Formula; Functional; Remark; Result
melt-quenched amorphous IGZO (Zn:In:Ga = 62:24:14); r2SCAN+rVV10; "a learned potential made the glass; this method failed its lab check; its conductivities tend to be low"; "100 K thermal conductivity by the Allen-Feldman (AF) method 0.467 W/m-K; 150 K thermal conductivity by the Allen-Feldman (AF) method 0.597 W/m-K; 200 K thermal conductivity by the Allen-Feldman (AF) method 0.682 W/m-K; 250 K thermal conductivity by the Allen-Feldman (AF) method 0.740 W/m-K; 400 K thermal conductivity by the Allen-Feldman (AF) method 0.826 W/m-K; 500 K thermal conductivity by the Allen-Feldman (AF) method 0.851 W/m-K"
melt-quenched amorphous zirconium tantalum hafnium oxide (Ta/(Zr+Ta+Hf) = 0.34, Hf/(Zr+Ta+Hf) = 0.23); r2SCAN+rVV10; "a learned potential made the glass; this method failed its lab check; its conductivities tend to be low"; 600 K thermal conductivity by the Allen-Feldman (AF) method 0.985 W/m-K
amorphous Ge13Sb9Te78; r2SCAN+rVV10; "a learned potential made the glass; this method failed its lab check; its conductivities tend to be low"; "100 K thermal conductivity by the Allen-Feldman (AF) method 0.129 W/m-K; 150 K thermal conductivity by the Allen-Feldman (AF) method 0.134 W/m-K; 200 K thermal conductivity by the Allen-Feldman (AF) method 0.135 W/m-K; 250 K thermal conductivity by the Allen-Feldman (AF) method 0.136 W/m-K; 400 K thermal conductivity by the Allen-Feldman (AF) method 0.137 W/m-K; 500 K thermal conductivity by the Allen-Feldman (AF) method 0.137 W/m-K"
melt-quenched amorphous aluminum zirconium oxide (Zr/(Al+Zr) = 0.47); r2SCAN+rVV10; "a learned potential made the glass; this method failed its lab check; its conductivities tend to be low"; "100 K thermal conductivity by the Allen-Feldman (AF) method 0.488 W/m-K; 150 K thermal conductivity by the Allen-Feldman (AF) method 0.738 W/m-K; 200 K thermal conductivity by the Allen-Feldman (AF) method 0.929 W/m-K; 250 K thermal conductivity by the Allen-Feldman (AF) method 1.07 W/m-K; 400 K thermal conductivity by the Allen-Feldman (AF) method 1.30 W/m-K; 500 K thermal conductivity by the Allen-Feldman (AF) method 1.37 W/m-K"
melt-quenched amorphous aluminum silicon oxide (Si/(Al+Si) = 0.44); r2SCAN+rVV10; "a learned potential made the glass; this method failed its lab check; its conductivities tend to be low"; "100 K thermal conductivity by the Allen-Feldman (AF) method 0.474 W/m-K; 150 K thermal conductivity by the Allen-Feldman (AF) method 0.705 W/m-K; 200 K thermal conductivity by the Allen-Feldman (AF) method 0.875 W/m-K; 250 K thermal conductivity by the Allen-Feldman (AF) method 1.00 W/m-K; 400 K thermal conductivity by the Allen-Feldman (AF) method 1.22 W/m-K; 500 K thermal conductivity by the Allen-Feldman (AF) method 1.29 W/m-K"
an amorphous solid of 7.1% H, 92.9% Si by atoms, at 2.4 g/cm³; r2SCAN+rVV10; "a learned potential made the glass; this method failed its lab check; its conductivities tend to be low"; "100 K thermal conductivity by the Allen-Feldman (AF) method 0.436 W/m-K; 150 K thermal conductivity by the Allen-Feldman (AF) method 0.570 W/m-K; 200 K thermal conductivity by the Allen-Feldman (AF) method 0.648 W/m-K; 250 K thermal conductivity by the Allen-Feldman (AF) method 0.695 W/m-K; 400 K thermal conductivity by the Allen-Feldman (AF) method 0.757 W/m-K; 500 K thermal conductivity by the Allen-Feldman (AF) method 0.774 W/m-K"
amorphous Si81Sr19 oxynitride with 56% N; r2SCAN+rVV10; "a learned potential made the glass; this method failed its lab check; its conductivities tend to be low"; 600 K thermal conductivity by the Allen-Feldman (AF) method 1.11 W/m-K
melt-quenched amorphous S-Se-Ge (36 at.% Se and 14 at.% Ge, balance S); r2SCAN+rVV10; "a learned potential made the glass; this method failed its lab check; its conductivities tend to be low"; "100 K thermal conductivity by the Allen-Feldman (AF) method 0.120 W/m-K; 150 K thermal conductivity by the Allen-Feldman (AF) method 0.127 W/m-K; 200 K thermal conductivity by the Allen-Feldman (AF) method 0.131 W/m-K; 250 K thermal conductivity by the Allen-Feldman (AF) method 0.133 W/m-K; 400 K thermal conductivity by the Allen-Feldman (AF) method 0.135 W/m-K; 500 K thermal conductivity by the Allen-Feldman (AF) method 0.135 W/m-K"
melt-quenched amorphous S-Ge-Sb-Se (22 at.% Ge, 20 at.% Sb and 19 at.% Se, balance S); r2SCAN+rVV10; "a learned potential made the glass; this method failed its lab check; its conductivities tend to be low"; "100 K thermal conductivity by the Allen-Feldman (AF) method 0.154 W/m-K; 150 K thermal conductivity by the Allen-Feldman (AF) method 0.167 W/m-K; 200 K thermal conductivity by the Allen-Feldman (AF) method 0.174 W/m-K; 250 K thermal conductivity by the Allen-Feldman (AF) method 0.177 W/m-K; 400 K thermal conductivity by the Allen-Feldman (AF) method 0.182 W/m-K; 500 K thermal conductivity by the Allen-Feldman (AF) method 0.183 W/m-K"
melt-quenched amorphous gallium indium tin zinc oxide (In/(Ga+In+Sn+Zn) = 0.36, Sn/(Ga+In+Sn+Zn) = 0.11, Zn/(Ga+In+Sn+Zn) = 0.08); r2SCAN+rVV10; "a learned potential made the glass; this method failed its lab check; its conductivities tend to be low"; "100 K thermal conductivity by the Allen-Feldman (AF) method 0.449 W/m-K; 150 K thermal conductivity by the Allen-Feldman (AF) method 0.591 W/m-K; 200 K thermal conductivity by the Allen-Feldman (AF) method 0.687 W/m-K; 250 K thermal conductivity by the Allen-Feldman (AF) method 0.754 W/m-K; 400 K thermal conductivity by the Allen-Feldman (AF) method 0.857 W/m-K; 500 K thermal conductivity by the Allen-Feldman (AF) method 0.889 W/m-K"
melt-quenched amorphous lanthanum aluminum oxide (La0.52Al0.48O1.5); r2SCAN+rVV10; "a learned potential made the glass; this method failed its lab check; its conductivities tend to be low"; 600 K thermal conductivity by the Allen-Feldman (AF) method 0.899 W/m-K
amorphous Sb49Ge19S32; r2SCAN+rVV10; "a learned potential made the glass; this method failed its lab check; its conductivities tend to be low"; 600 K thermal conductivity by the Allen-Feldman (AF) method 0.164 W/m-K
melt-quenched amorphous Se-Ge-Te-Si (25 at.% Ge, 14 at.% Te and 8 at.% Si, balance Se); r2SCAN+rVV10; "a learned potential made the glass; this method failed its lab check; its conductivities tend to be low"; "100 K thermal conductivity by the Allen-Feldman (AF) method 0.129 W/m-K; 150 K thermal conductivity by the Allen-Feldman (AF) method 0.136 W/m-K; 200 K thermal conductivity by the Allen-Feldman (AF) method 0.140 W/m-K; 250 K thermal conductivity by the Allen-Feldman (AF) method 0.141 W/m-K; 400 K thermal conductivity by the Allen-Feldman (AF) method 0.143 W/m-K; 500 K thermal conductivity by the Allen-Feldman (AF) method 0.144 W/m-K"
melt-quenched amorphous Te-As-Ge-Sb (25 at.% As, 7 at.% Ge and 6 at.% Sb, balance Te); r2SCAN+rVV10; "a learned potential made the glass; this method failed its lab check; its conductivities tend to be low"; 600 K thermal conductivity by the Allen-Feldman (AF) method 0.136 W/m-K
melt-quenched amorphous tantalum titanium niobium silicon oxide (Ti/(Ta+Ti+Nb+Si) = 0.28, Nb/(Ta+Ti+Nb+Si) = 0.11, Si/(Ta+Ti+Nb+Si) = 0.08); r2SCAN+rVV10; "a learned potential made the glass; this method failed its lab check; its conductivities tend to be low"; "100 K thermal conductivity by the Allen-Feldman (AF) method 0.381 W/m-K; 150 K thermal conductivity by the Allen-Feldman (AF) method 0.526 W/m-K; 200 K thermal conductivity by the Allen-Feldman (AF) method 0.632 W/m-K; 250 K thermal conductivity by the Allen-Feldman (AF) method 0.711 W/m-K; 400 K thermal conductivity by the Allen-Feldman (AF) method 0.848 W/m-K; 500 K thermal conductivity by the Allen-Feldman (AF) method 0.894 W/m-K"
melt-quenched amorphous O-Al-Y (25 at.% Al and 15 at.% Y, balance O); r2SCAN+rVV10; "a learned potential made the glass; this method failed its lab check; its conductivities tend to be low"; "100 K thermal conductivity by the Allen-Feldman (AF) method 0.459 W/m-K; 150 K thermal conductivity by the Allen-Feldman (AF) method 0.666 W/m-K; 200 K thermal conductivity by the Allen-Feldman (AF) method 0.818 W/m-K; 250 K thermal conductivity by the Allen-Feldman (AF) method 0.929 W/m-K; 400 K thermal conductivity by the Allen-Feldman (AF) method 1.11 W/m-K; 500 K thermal conductivity by the Allen-Feldman (AF) method 1.17 W/m-K"
melt-quenched amorphous titanium aluminum hafnium oxide (Al/(Ti+Al+Hf) = 0.4, Hf/(Ti+Al+Hf) = 0.12); r2SCAN+rVV10; "a learned potential made the glass; this method failed its lab check; its conductivities tend to be low"; 600 K thermal conductivity by the Allen-Feldman (AF) method 1.41 W/m-K
melt-quenched amorphous hafnium zirconium aluminum oxide (Zr/(Hf+Zr+Al) = 0.28, Al/(Hf+Zr+Al) = 0.12); r2SCAN+rVV10; "a learned potential made the glass; this method failed its lab check; its conductivities tend to be low"; "100 K thermal conductivity by the Allen-Feldman (AF) method 0.417 W/m-K; 150 K thermal conductivity by the Allen-Feldman (AF) method 0.594 W/m-K; 200 K thermal conductivity by the Allen-Feldman (AF) method 0.730 W/m-K; 250 K thermal conductivity by the Allen-Feldman (AF) method 0.828 W/m-K; 400 K thermal conductivity by the Allen-Feldman (AF) method 0.989 W/m-K; 500 K thermal conductivity by the Allen-Feldman (AF) method 1.04 W/m-K"
amorphous Si67Zr17Al9Ca7 oxynitride with 28% N; r2SCAN+rVV10; "a learned potential made the glass; this method failed its lab check; its conductivities tend to be low"; 600 K thermal conductivity by the Allen-Feldman (AF) method 1.09 W/m-K
melt-quenched amorphous aluminum silicon oxide (Al0.78Si0.22O1.61); r2SCAN+rVV10; "a learned potential made the glass; this method failed its lab check; its conductivities tend to be low"; "100 K thermal conductivity by the Allen-Feldman (AF) method 0.530 W/m-K; 150 K thermal conductivity by the Allen-Feldman (AF) method 0.832 W/m-K; 200 K thermal conductivity by the Allen-Feldman (AF) method 1.06 W/m-K; 250 K thermal conductivity by the Allen-Feldman (AF) method 1.24 W/m-K; 400 K thermal conductivity by the Allen-Feldman (AF) method 1.53 W/m-K; 500 K thermal conductivity by the Allen-Feldman (AF) method 1.62 W/m-K"
melt-quenched amorphous Sb-S-Ge (37 at.% S and 5 at.% Ge, balance Sb); r2SCAN+rVV10; "a learned potential made the glass; this method failed its lab check; its conductivities tend to be low"; "100 K thermal conductivity by the Allen-Feldman (AF) method 0.145 W/m-K; 150 K thermal conductivity by the Allen-Feldman (AF) method 0.155 W/m-K; 200 K thermal conductivity by the Allen-Feldman (AF) method 0.159 W/m-K; 250 K thermal conductivity by the Allen-Feldman (AF) method 0.161 W/m-K; 400 K thermal conductivity by the Allen-Feldman (AF) method 0.164 W/m-K; 500 K thermal conductivity by the Allen-Feldman (AF) method 0.165 W/m-K"
melt-quenched amorphous titanium zinc niobium oxide (Zn/(Ti+Zn+Nb) = 0.34, Nb/(Ti+Zn+Nb) = 0.19); r2SCAN+rVV10; "a learned potential made the glass; this method failed its lab check; its conductivities tend to be low"; "100 K thermal conductivity by the Allen-Feldman (AF) method 0.486 W/m-K; 150 K thermal conductivity by the Allen-Feldman (AF) method 0.685 W/m-K; 200 K thermal conductivity by the Allen-Feldman (AF) method 0.828 W/m-K; 250 K thermal conductivity by the Allen-Feldman (AF) method 0.929 W/m-K; 400 K thermal conductivity by the Allen-Feldman (AF) method 1.09 W/m-K; 500 K thermal conductivity by the Allen-Feldman (AF) method 1.14 W/m-K"
melt-quenched amorphous B0.63N0.37:H (27 at.% H, 2.363 g/cm3); r2SCAN+rVV10; "a learned potential made the glass; the glass is under strong stress; this method failed its lab check; its conductivities tend to be low"; 600 K thermal conductivity by the Allen-Feldman (AF) method 2.08 W/m-K
melt-quenched amorphous hafnium lanthanum oxide (Hf0.86La0.14O1.93); r2SCAN+rVV10; "a learned potential made the glass; this method failed its lab check; its conductivities tend to be low"; "100 K thermal conductivity by the Allen-Feldman (AF) method 0.420 W/m-K; 150 K thermal conductivity by the Allen-Feldman (AF) method 0.573 W/m-K; 200 K thermal conductivity by the Allen-Feldman (AF) method 0.689 W/m-K; 250 K thermal conductivity by the Allen-Feldman (AF) method 0.773 W/m-K; 400 K thermal conductivity by the Allen-Feldman (AF) method 0.908 W/m-K; 500 K thermal conductivity by the Allen-Feldman (AF) method 0.949 W/m-K"
amorphous Hf40Si37Al23 oxide; r2SCAN+rVV10; "a learned potential made the glass; this method failed its lab check; its conductivities tend to be low"; 600 K thermal conductivity by the Allen-Feldman (AF) method 0.884 W/m-K
melt-quenched amorphous AlHfON (27.5 at.% Al, 12.4 at.% Hf, 48.1 at.% O and 12 at.% N); r2SCAN+rVV10; "a learned potential made the glass; this method failed its lab check; its conductivities tend to be low"; "100 K thermal conductivity by the Allen-Feldman (AF) method 0.379 W/m-K; 150 K thermal conductivity by the Allen-Feldman (AF) method 0.586 W/m-K; 200 K thermal conductivity by the Allen-Feldman (AF) method 0.755 W/m-K; 250 K thermal conductivity by the Allen-Feldman (AF) method 0.885 W/m-K; 400 K thermal conductivity by the Allen-Feldman (AF) method 1.11 W/m-K; 500 K thermal conductivity by the Allen-Feldman (AF) method 1.18 W/m-K"
melt-quenched amorphous Te-As (42 at.% As, balance Te); r2SCAN+rVV10; "a learned potential made the glass; this method failed its lab check; its conductivities tend to be low"; "100 K thermal conductivity by the Allen-Feldman (AF) method 0.124 W/m-K; 150 K thermal conductivity by the Allen-Feldman (AF) method 0.129 W/m-K; 200 K thermal conductivity by the Allen-Feldman (AF) method 0.131 W/m-K; 250 K thermal conductivity by the Allen-Feldman (AF) method 0.131 W/m-K; 400 K thermal conductivity by the Allen-Feldman (AF) method 0.132 W/m-K; 500 K thermal conductivity by the Allen-Feldman (AF) method 0.133 W/m-K"
melt-quenched amorphous silicon aluminum oxide (Al/(Si+Al) = 0.37); r2SCAN+rVV10; "a learned potential made the glass; this method failed its lab check; its conductivities tend to be low"; "100 K thermal conductivity by the Allen-Feldman (AF) method 0.448 W/m-K; 150 K thermal conductivity by the Allen-Feldman (AF) method 0.634 W/m-K; 200 K thermal conductivity by the Allen-Feldman (AF) method 0.766 W/m-K; 250 K thermal conductivity by the Allen-Feldman (AF) method 0.862 W/m-K; 400 K thermal conductivity by the Allen-Feldman (AF) method 1.03 W/m-K; 500 K thermal conductivity by the Allen-Feldman (AF) method 1.09 W/m-K"